crystal  space group  system  theory  remark  result
beta-TeI  C2/m  electrons in the conduction band  HSE06 + spin-orbit coupling  -  Seebeck coefficient at 600 K (doping 1e+18 per cm³) -567 μV/K; Seebeck coefficient at 600 K (doping 1e+19 per cm³) -369 μV/K; Seebeck coefficient at 600 K (doping 1e+20 per cm³) -176 μV/K; Seebeck coefficient at 600 K (doping 1e+21 per cm³) -38 μV/K
MgSiAsP  I212121  holes  r²SCAN + spin-orbit coupling  -  Seebeck coefficient at 600 K (doping 1e+18 per cm³) 627 μV/K; Seebeck coefficient at 600 K (doping 1e+19 per cm³) 433 μV/K; Seebeck coefficient at 600 K (doping 1e+20 per cm³) 265 μV/K; Seebeck coefficient at 600 K (doping 1e+21 per cm³) 131 μV/K
Zr2Ni2AlBi  I-42d  electrons  HSE06 + spin-orbit coupling  -  Seebeck coefficient at 600 K (doping 1e+18 per cm³) -571 μV/K; Seebeck coefficient at 600 K (doping 1e+19 per cm³) -411 μV/K; Seebeck coefficient at 600 K (doping 1e+20 per cm³) -226 μV/K; Seebeck coefficient at 600 K (doping 1e+21 per cm³) -77 μV/K
SrCuScSe2S  Cmcm  electrons  r²SCAN + spin-orbit coupling  The undoped crystal's own electrons and holes change the coefficient by 10 μV/K or more up to 10¹⁸ per cm³ at 900 K, and the second set's often at heavier doping and lower temperature too. Those values hang on the gap, and on giving electrons and holes the same relaxation time. r2SCAN usually makes a gap too narrow. HSE06 gives these bands a gap of 1.57 eV  Seebeck coefficient at 600 K (doping 1e+18 per cm³) -550 μV/K; Seebeck coefficient at 600 K (doping 1e+19 per cm³) -354 μV/K; Seebeck coefficient at 600 K (doping 1e+20 per cm³) -173 μV/K; Seebeck coefficient at 600 K (doping 1e+21 per cm³) -63 μV/K
CaGa2Se2S2  Cccm  electrons in the conduction band  HSE06 + spin-orbit coupling  -  Seebeck coefficient at 600 K (doping 1e+18 per cm³) -579 μV/K; Seebeck coefficient at 600 K (doping 1e+19 per cm³) -384 μV/K; Seebeck coefficient at 600 K (doping 1e+20 per cm³) -208 μV/K; Seebeck coefficient at 600 K (doping 1e+21 per cm³) -71 μV/K
Sr2CrO5  C2/m  electrons in the conduction band  r²SCAN + spin-orbit coupling  The undoped crystal's own electrons and holes change the coefficient by 10 μV/K or more up to 10¹⁸ per cm³ at 600 K and up to 10¹⁹ at 900 K, and the second set's often at heavier doping and lower temperature too. Those values, of which some even have their sign reversed, hang on the gap, and on giving electrons and holes the same relaxation time. r2SCAN usually makes a gap too narrow. HSE06 gives these bands a gap of 2.13 eV; The electrons are so heavy that they may hop rather than move in bands, which the calculation assumes  Seebeck coefficient at 600 K (doping 1e+18 per cm³) -828 μV/K; Seebeck coefficient at 600 K (doping 1e+19 per cm³) -654 μV/K; Seebeck coefficient at 600 K (doping 1e+20 per cm³) -455 μV/K; Seebeck coefficient at 600 K (doping 1e+21 per cm³) -256 μV/K
MgHgSeS  R3m  electrons in the conduction band  HSE06 + spin-orbit coupling  -  Seebeck coefficient at 600 K (doping 1e+18 per cm³) -323 μV/K; Seebeck coefficient at 600 K (doping 1e+19 per cm³) -146 μV/K; Seebeck coefficient at 600 K (doping 1e+20 per cm³) -46 μV/K
AgCuHgGeS4  I-4  hole carriers  HSE06 + spin-orbit coupling  -  Seebeck coefficient at 600 K (doping 1e+18 per cm³) 692 μV/K; Seebeck coefficient at 600 K (doping 1e+19 per cm³) 494 μV/K; Seebeck coefficient at 600 K (doping 1e+20 per cm³) 300 μV/K; Seebeck coefficient at 600 K (doping 1e+21 per cm³) 130 μV/K
Rb3HSe2O8  C2/c  holes  HSE06 + spin-orbit coupling  The holes are so heavy that they may hop rather than move in bands, which the calculation assumes  Seebeck coefficient at 600 K (doping 1e+18 per cm³) 796 μV/K; Seebeck coefficient at 600 K (doping 1e+19 per cm³) 597 μV/K; Seebeck coefficient at 600 K (doping 1e+20 per cm³) 399 μV/K; Seebeck coefficient at 600 K (doping 1e+21 per cm³) 205 μV/K
SrB2O4  Pbcn  electrons  r²SCAN + spin-orbit coupling  -  Seebeck coefficient at 600 K (doping 1e+18 per cm³) -504 μV/K; Seebeck coefficient at 600 K (doping 1e+19 per cm³) -308 μV/K; Seebeck coefficient at 600 K (doping 1e+20 per cm³) -132 μV/K
Al2Se3  Cc  electrons in the conduction band  HSE06 + spin-orbit coupling  -  Seebeck coefficient at 600 K (doping 1e+18 per cm³) -438 μV/K; Seebeck coefficient at 600 K (doping 1e+19 per cm³) -258 μV/K; Seebeck coefficient at 600 K (doping 1e+20 per cm³) -166 μV/K; Seebeck coefficient at 600 K (doping 1e+21 per cm³) -80 μV/K
CaCuP  P6_3/mmc  electrons in the conduction band  r²SCAN + spin-orbit coupling  The undoped crystal's own electrons and holes change the coefficient by 10 μV/K or more up to 10²⁰ per cm³ at 300 K, up to 10²¹ at 600 K and up to 10²¹ at 900 K, and the second set's often at heavier doping and lower temperature too. Those values, of which some even have their sign reversed, hang on the overlap, and on giving electrons and holes the same relaxation time. r2SCAN can close a real gap. HSE06 gives these bands a gap of 0.40 eV  Seebeck coefficient at 600 K (doping 1e+18 per cm³) 21 μV/K; Seebeck coefficient at 600 K (doping 1e+19 per cm³) 14 μV/K; Seebeck coefficient at 600 K (doping 1e+20 per cm³) -49 μV/K; Seebeck coefficient at 600 K (doping 1e+21 per cm³) -132 μV/K
Na2TeO4  Pbcn  electrons in the conduction band  r²SCAN + spin-orbit coupling  -  Seebeck coefficient at 600 K (doping 1e+18 per cm³) -506 μV/K; Seebeck coefficient at 600 K (doping 1e+19 per cm³) -311 μV/K; Seebeck coefficient at 600 K (doping 1e+20 per cm³) -136 μV/K
Sb3AsS6  Pmc2_1  electrons in the conduction band  r²SCAN + spin-orbit coupling  The undoped crystal's own electrons and holes change the coefficient by 10 μV/K or more up to 10¹⁸ per cm³ at 900 K, and the second set's often at heavier doping and lower temperature too. Those values hang on the gap, and on giving electrons and holes the same relaxation time. r2SCAN usually makes a gap too narrow. HSE06 gives these bands a gap of 1.42 eV  Seebeck coefficient at 600 K (doping 1e+18 per cm³) -539 μV/K; Seebeck coefficient at 600 K (doping 1e+19 per cm³) -342 μV/K; Seebeck coefficient at 600 K (doping 1e+20 per cm³) -162 μV/K; Seebeck coefficient at 600 K (doping 1e+21 per cm³) -43 μV/K
Ag2PbGeS4  Ama2  holes  r²SCAN + spin-orbit coupling  The undoped crystal's own electrons and holes change the coefficient by 10 μV/K or more up to 10¹⁸ per cm³ at 900 K, and the second set's often at heavier doping and lower temperature too. Those values hang on the gap, and on giving electrons and holes the same relaxation time. r2SCAN usually makes a gap too narrow  Seebeck coefficient at 600 K (doping 1e+18 per cm³) 644 μV/K; Seebeck coefficient at 600 K (doping 1e+19 per cm³) 446 μV/K; Seebeck coefficient at 600 K (doping 1e+20 per cm³) 252 μV/K; Seebeck coefficient at 600 K (doping 1e+21 per cm³) 90 μV/K